crystal & space group & functional & remark & r2SCAN energy of H$_2$O fragments coadsorbed on neighboring sites [eV] \\
\hline
UNi$_4$Pt(111) & F$\bar{4}$3m & r2SCAN & on the Pt side of (111), O next to Ni and U, H to Ni and Pt & -1.55 \\